First-principles data

With r²SCAN+rVV10, we obtain for C<sub>16</sub>H<sub>24</sub>N<sub>6</sub>O<sub>10</sub> [P-1, triclinic] a hull distance of 254 meV/atom, an atomisation energy per atom of 4.62 eV/atom and a density of 1.63 g/cc.

With r²SCAN with HSE06 band edges, we obtain for Y on Sc's site in YSc5N6 [C2/m] (site 4g at 0 0.33 0, in the growth that favours it most) a midgap formation energy of 0.31 eV.

Calculations on CaZnOS [Cmc2<sub>1</sub>, orthorhombic] with DFT-r2SCAN yield a ⟨V<sub>Bader</sub>⟩(Ca) of 12.9 Å3, a ⟨V<sub>Bader</sub>⟩(Zn) of 12.2 Å3, a ⟨V<sub>Bader</sub>⟩(O) of 15.8 Å3 and a ⟨V<sub>Bader</sub>⟩(S) of 29.5 Å3.

Calculations on Li<sub>2</sub>GaMnSe<sub>4</sub> [P2/m, monoclinic] (spins ferromagnetic) with DFT-r2SCAN (remark: doubtful: it includes the strain energy of another functional's geometry) yield a formation enthalpy of -0.9 eV/atom.

With r²SCAN+rVV10, we obtain for RuIr<sub>2</sub>O<sub>7</sub> [P2<sub>1</sub>2<sub>1</sub>2, orthorhombic] a formation enthalpy of -1.0 eV/atom.

Calculations on RuRhNi<sub>2</sub>Cu<sub>8</sub> [I4/mmm, tetragonal] with DFT (LDA) yield a calculated band gap of 0.0 eV.

Calculations on LaMoO<sub>4</sub>Br [Pc, monoclinic] with DFT-r2SCAN yield a ⟨V<sub>Bader</sub>⟩(La) of 18.7 Å3, a ⟨V<sub>Bader</sub>⟩(Mo) of 10.0 Å3, a ⟨V<sub>Bader</sub>⟩(O) of 14.3 Å3 and a ⟨V<sub>Bader</sub>⟩(Br) of 31.4 Å3.

With r²SCAN+rVV10, we obtain for PrMg (110) deposited on AgCd<sub>2</sub>GaS<sub>4</sub> (100) a d<sub>min</sub> (film–substrate) of 2.50 angstrom and a potential step due to the interface dipole of -1.01 eV.

Calculations on the H interstitial in Y<sub>3</sub>NiPd [Pnnm, orthorhombic] with DFT-r2SCAN yield a H binding energy (one added atom) of 1.08 eV, a volume change on inserting one H atom of 4.0 Å3 and a net spin moment change of the simulation cell after inserting one hydrogen atom of -0.90 μ_B.

Calculations on KCr<sub>5</sub>O<sub>8</sub> [C2/m, monoclinic] with DFT-HSE06 yield a size of the largest magnetic moment inside any chromium atomic sphere of 2.44 μ_B.

With DFT-HSE06, we obtain for BaCu<sub>2</sub>S<sub>2</sub>(001) surface [Pnma, orthorhombic] (terminated by CuS over Cu, from the bulk band edges) a surface IP of 4.8 eV.

Calculations on K<sub>2</sub>Ni(C<sub>4</sub>O<sub>2</sub>S<sub>2</sub>)<sub>2</sub>·2H<sub>2</sub>O [P2<sub>1</sub>/c, monoclinic] with r²SCAN+rVV10 yield an electron effective mass m<sub>e</sub>* along the b direction of 5.8 m_e and an electron effective mass perpendicular to the ab plane of 33 m_e.

Calculations on CaPb<sub>2</sub>MgO<sub>6</sub> [R-3, rhombohedral] with DFT-r2SCAN yield a density of 7.16 g/cc, a ΔE vs. competing phases of 26 meV/atom and an atomisation energy per atom of 4.50 eV/atom.

Calculations on CrZn<sub>4</sub> [I4/m, tetragonal] with DFT-r2SCAN yield a bare Drude plasma energy of 5.96 eV, a lowest of the three principal unscreened plasma energies of 5.86 eV, a position of the lowest plasmon resonance of 13.53 eV, a plasmonic quality factor −ε<sub>1</sub>/ε<sub>2</sub> at 633 nm of 0.34, an opaque-surface solar absorptance α<sub>sol</sub> of 32 % and a luminous transmittance T<sub>lum</sub> for a 10 nm thin film of 19 %.

With DFT-PBEsol, we obtain for BaMg<sub>5</sub>Pt<sub>2</sub>(010) surface [Immm, orthorhombic] (8.2 Å film) a work function φ of 3.3 eV.

Calculations on ZrGeO<sub>4</sub> [I4<sub>1</sub>/a, tetragonal] with r²SCAN+D3 yield an elastic stiffness constant C<sub>33</sub> of 331 GPa, an elastic stiffness constant C<sub>44</sub> of 81.9 GPa and an elastic stiffness constant C<sub>66</sub> of 108 GPa.